1. CsPbGeO3F (space group P-6m2): WC unit-cell volume 145.3 Å³, number of formula units Z 1, volume per atom 20.75 Å³